Simulation summary

According to DFT-PBEsol, ordered GaP₀.₆Sb₀.₄ (I4̄m2) has a volume of the unit cell of 464.2 Å³ and a number of atoms in the cell of 20.
According to DFT-r2SCAN, Cs4KSiBiAs2 (P21/m) has a volume of the unit cell (Z = 2) of 754.7 Å³.
According to DFT-r2SCAN, Cr₆CSe₂ (C2/m) has a volume of the unit cell (18 atoms) of 223.3 Å³ and a volume per atom of 12.40 Å³.
According to PET-OMat-S (machine-learned potential), Al3NPAs (P3m1) has a volume of the unit cell of 107.5 Å³ and a number of atoms in the cell of 6.
According to PET-MAD-S 1.6 (machine-learned potential), gallium vanadate (GaVO₄) (P2/c) has a volume of the unit cell (12 atoms) of 115.7 Å³.
According to DFT-PBEsol, CdCaAsCl (P6̄m2) has a volume of the unit cell of 111.7 Å³ and a number of formula units Z of 1.
At the SevenNet-l3i5 (machine-learned potential) level, γ-CuTi (P4/nmm) shows a volume of the unit cell (Z = 2) of 57.53 Å³.
At the DFT-HSE06 level, CsI2Br (Pmn21) shows a volume of the unit cell (Z = 2) of 456.6 Å³.